Computed values

formula & space group & functional & exfoliation energy without layer relaxation [meV/Å²] & interlayer distance in the bulk crystal [Å] & shortest interlayer contact [Å] \\
\hline
SrSb2F10 & Cc, No. 9 & r²SCAN+rVV10 & 59.2 & 7.99 & 2.78 \\